First-principles data

With r2SCAN, we obtain for PmHg2Te (Cmcm) a r2SCAN superconducting gap anisotropy on the Fermi surface of 34 %, an intrinsic coherence length ξ0 from r²SCAN of 217 nm, a r2SCAN London penetration depth λL in the clean limit of 66 nm, a λ⟨ω²⟩ (r2SCAN) of 42 meV² and an ω_log (r2SCAN) of 5.4 meV.